Simulation summary

CsAgCdSe₂ (I-4m2) by r2SCAN meta-GGA → formation energy -0.85 eV per atom
Ba₄MgSbO₈ (Cmmm) by r2SCAN meta-GGA → formation energy -2.59 eV per atom
CsRbPd₂O₄ (Amm2) by r2SCAN meta-GGA → formation energy -0.95 eV per atom
MgAgIn (F-43m) by LAK → formation energy -0.01 eV per atom
hafnium tritelluride (P2₁/m), no spin by r²SCAN+rVV10 → formation energy -0.73 eV per atom
WAs (P4/nmm) by r²SCAN-L → formation energy 0.20 eV per atom
LuGaO₃ (R-3c) by DFT (PBEsol) → formation energy -2.68 eV per atom
Zr₅Co₂Cu (I4/mcm) by r2SCAN meta-GGA → formation energy -0.13 eV per atom
In₆TeSe₂S₃ (P3m1) by rev-vdW-DF2 → formation energy -0.49 eV per atom
PbₓCd₁₋ₓS (x = 0.622) (Fm-3m), randomly mixed alloy by r²SCAN+rVV10 → formation energy -0.68 eV per atom
Sc3ZrRh (C2/m) by r2SCAN meta-GGA → formation energy -0.39 eV per atom
CaRu₂Al₃ (P4/mmm) by DFT-LDA → formation energy -0.50 eV per atom
NaVSe₂ (R-3m) by r2SCAN meta-GGA → formation energy -1.15 eV per atom
Ni₂Sc₂O₅ (P-1) by r²SCAN+U → formation energy -2.69 eV per atom
AlPNCl₅ (P-1) by r²SCAN+rVV10 → formation energy -1.26 eV per atom
Ni₁₄PtGe (Amm2) by r2SCAN meta-GGA → formation energy -0.03 eV per atom
Ni₅FeO₄(BO₃)₂ (Pmc2₁) by r²SCAN+U → formation energy -1.71 eV per atom
C₆H₁₂N₂O₆P₂Zn₂ (P2₁/c) by r²SCAN+rVV10 → formation energy -0.77 eV per atom
La₃Rh₄Ge₄ (Immm) by r2SCAN meta-GGA → formation energy -1.01 eV per atom
inverse perovskite Ca₃SnO by r2SCAN meta-GGA → formation energy -1.81 eV per atom
B2 TbCd by r2SCAN meta-GGA → formation energy -0.39 eV per atom
In2Ga3P2As3 (R3m) by WC (remark: doubtful: it includes the strain energy of another functional's geometry) → formation energy -0.26 eV per atom
ScMgRhSn (F-43m) by r2SCAN meta-GGA → formation energy -0.62 eV per atom
MgZrPtGa (F-43m) by r2SCAN meta-GGA → formation energy -0.75 eV per atom